[HSE06 with spin–orbit coupling] InSiP3 (Pnma, #62): undoped conductivity over relaxation time (300 K) = 0.00012 ×10¹⁸ per Ω m s, undoped conductivity over relaxation time (600 K) = 0.046 ×10¹⁸ per Ω m s, undoped conductivity over relaxation time (900 K) = 0.44 ×10¹⁸ per Ω m s
[r2SCAN+rVV10] In3Te (P63/mmc, #194): colour CIELAB (L*) = 86, colour CIELAB (a*) = 0.00, colour CIELAB (b*) = 0.00, colour CIELAB (C*) = 0.00
[r2SCAN+rVV10] PtRh3Se8 (C2/m): volume = 19.6 Å³/atom
[r2SCAN+rVV10] VNa2CsSe4 (I-42m, #121): electron density of states mass = 1.2 m_e, effective density of conduction states at 300 K = 3.2e+19 per cm³, distance to the next conduction band = 0.18 eV, hole mass = 1.8 m_e, hole density of states mass = 2.9 m_e, effective density of valence states at 300 K = 1.3e+20 per cm³